Computed values

Pt2Sn3 on ZnS(001) was studied in r2SCAN, where its γ_int equals 0.98 J m⁻².
Within r2SCAN, SmTbS3 [Pnma] is found to have an electron mass parallel to the b-axis of 0.37 m0, an electron effective mass me* along the c direction of 0.39 m0 and an electron effective mass along [100] of 0.43 m0.
the Pt2Ga3/Si (111) interface was studied in r2SCAN, where its γ_int equals 0.60 J m⁻².
Within HSE06, KMnOsO6 [P312] is found to have a calculated minimum vertical gap between the valence and conduction bands of 1.78 eV.